{"compound": "C10H8MnN6O4S2", "space_group": "P-1", "method": "r2SCAN+rVV10", "E above hull [meV per atom]": 455, "cohesive energy [eV/atom]": 4.77, "crystal density [g cm⁻³]": 1.89}
{"compound": "Ra3Ga2Ge4O14", "space_group": "P321", "method": "r2SCAN", "E above hull [meV per atom]": 31, "cohesive energy [eV/atom]": 5.11, "crystal density [g cm⁻³]": 6.61, "E_form (SOC) [eV/atom]": -2.267}
{"compound": "Ba2In5As5", "space_group": "Pnma", "method": "r2SCAN+rVV10", "E above hull [meV per atom]": 0.0, "cohesive energy [eV/atom]": 3.49, "crystal density [g cm⁻³]": 5.98}
{"compound": "C5H9N3S", "space_group": "P-1", "method": "r2SCAN+rVV10", "E above hull [meV per atom]": 208, "cohesive energy [eV/atom]": 4.33, "crystal density [g cm⁻³]": 1.35}